Simulation summary

Al2Ga4BAs7 (R3m, rhombohedral) | PET-OMAD-S (machine-learned potential) | unit cell volume (hexagonal axes): 900.1 Å³ | number of atoms in the cell: 42
cubic ZrPbO3 | r2SCAN | unit-cell volume (5 atoms): 71.95 Å³
LuBiV2O8 (I-4m2) | r2SCAN | unit cell volume: 324.5 Å³ | number of atoms in the cell: 24
t-ZrO2 | PBEsol | unit cell volume (6 atoms): 66.55 Å³
B2 ZrCu | EAM (force field) | unit cell volume: 33.46 Å³ | number of atoms in the cell: 2
alpha-cristobalite-like CO2 | PBEsol | volume of the conventional unit cell (12 atoms): 90.82 Å³
SnIn2Rh2 (P-3m1, trigonal) | rev-vdW-DF2 | cell volume: 96.63 Å³ | number of formula units Z: 1
ScAg2 (I4/mmm) | MACE-MPA-0 (machine-learned potential) | unit-cell volume (Z = 2): 115.1 Å³ | volume per atom: 19.19 Å³
Li3PS4 (Pmn21) | r2SCAN+rVV10 | volume of the unit cell (Z = 2): 309.6 Å³
Cu4NaRbCl4I2 (Pm, monoclinic) | HSE06 | unit cell volume: 329.9 Å³ | number of formula units Z: 1
cubic diamond (C) | AM05 | unit cell volume: 45.10 Å³ | number of atoms in the cell: 8 | volume per atom: 5.638 Å³
In2B2Al3Sb7 (R3m, rhombohedral) | PET-OMat-S+D3(BJ) (machine-learned potential) | unit cell volume (hexagonal axes, 42 atoms): 1150 Å³ | volume per atom: 27.39 Å³
Zr3HfO8 (P-4m2, tetragonal) | SevenNet-0 (machine-learned potential) | cell volume: 139.5 Å³ | number of formula units Z: 1 | volume per atom: 11.62 Å³
rocksalt InN (Fm-3m, cubic) | LDA | conventional cell volume: 97.25 Å³ | number of formula units Z: 4
Al3ScC3 (P63/mmc, hexagonal) | r2SCANh | cell volume V (14 atoms): 161.4 Å³ | volume per atom: 11.53 Å³
ZnBa2F6 (I4/mmm, tetragonal) | PBE | unit cell volume: 284.9 Å³ | number of atoms in the cell: 18
SrCu2F6 (Pnma) | r2SCAN | unit cell volume: 473.4 Å³ | number of formula units Z: 4
Rb3OsSe4 (I4/mmm) | PBEsol | unit-cell volume: 487.0 Å³ | number of atoms in the cell: 16
Ga2In3As2Sb3 (R3m, rhombohedral) | PBEsol | unit cell volume (hexagonal axes, 30 atoms): 888.3 Å³
Al3Ag4MgCa2 (P-4m2, tetragonal) | MACE-MPA-0 (machine-learned potential) | volume of the conventional unit cell: 216.7 Å³ | number of atoms in the cell: 10
LaGe5 (Immm, orthorhombic) | PBEsol | unit cell volume (Z = 2): 245.7 Å³ | volume per atom: 20.48 Å³
HgMgO2 (P-4m2, tetragonal) | MACE-MPA-0 (machine-learned potential) | unit cell volume (4 atoms): 60.03 Å³
Cu3Sn (P-6m2) | PET-OMAD-S (machine-learned potential) | unit cell volume: 59.93 Å³ | number of formula units Z: 1
NbLiO2F2 (P21/c, monoclinic) | r2SCAN | unit cell volume (Z = 4): 271.0 Å³
Co2Si (P-62m, hexagonal) | rMS-RPBEl | unit cell volume: 100.0 Å³ | number of atoms in the cell: 9 | volume per atom: 11.11 Å³
Ag2GeS2Te (Imm2, orthorhombic) | SevenNet-0 (machine-learned potential) | unit cell volume: 311.5 Å³ | number of atoms in the cell: 12 | volume per atom: 25.96 Å³
CsBiBr6 (R-3) | r2SCAN+rVV10 | volume of the unit cell (hexagonal axes): 824.9 Å³ | number of formula units Z: 3
scheelite-type TcKO4 (I41/a, tetragonal) | PBEsol | cell volume (Z = 4): 401.6 Å³
Co2EuSi2 (I4/mmm, tetragonal) | HSE06 | unit cell volume: 155.8 Å³ | number of atoms in the cell: 10 | volume per atom: 15.58 Å³
LiNaB2C2 (Pbam, orthorhombic) | r2SCAN | volume of the conventional unit cell (24 atoms): 211.0 Å³
ZnSn2CuO4 (P4mm, tetragonal) | PBE+D3(BJ) | unit cell volume: 127.3 Å³ | number of formula units Z: 1
Hg4SSeTe2 (P-42m) | PET-OMat-S (machine-learned potential) | unit cell volume (8 atoms): 262.2 Å³